At the DFT (r2SCAN) level, the Ta-Cr-Ru compound Ta$_{6}$CrRu [No. 139] shows an incompressibility of 226 GPa.
At the r2SCAN+U level, LiSrNiF6 [P-31c] shows an incompressibility of 63 GPa.